crystal	symmetry	method	result
Sr$_3$Au$_2$	R$\bar{3}$	DFT-r2SCAN	elastic tensor component C$_{11}$ 42.2 GPa; elastic tensor component C$_{12}$ 17.8 GPa; elastic tensor component C$_{13}$ 26.0 GPa; elastic tensor component C$_{33}$ 50.0 GPa; elastic tensor component C$_{44}$ 11.7 GPa; elastic tensor component C$_{14}$ -1.2 GPa
PaBr$_2$Cl$_2$	Cmmm	r2SCAN+rVV10 shifted to the HSE06 gap	refractive index extrapolated to infinite wavelength 1.87; clamped-ion dielectric permittivity ε(∞) 3.51; RI at 589 nm 1.94; Δn(λ → ∞) 0.197; Δn at 589 nm 0.280; Abbe number 14